MgYNiCu (space group F-43m), cell parameters taken from MgScNiCu
functional: DFT (LDA)
calculated Eg: 0.00 eV